- V2B3 in Cmcm: r2SCAN 11 component of the elastic stiffness tensor in Voigt notation 521 GPa, 12 component of the elastic stiffness tensor in Voigt notation 135 GPa, 13 component of the elastic stiffness tensor in Voigt notation 142 GPa, 22 component of the elastic stiffness tensor in Voigt notation 690 GPa, 23 component of the elastic stiffness tensor in Voigt notation 109 GPa, 33 component of the elastic stiffness tensor in Voigt notation 678 GPa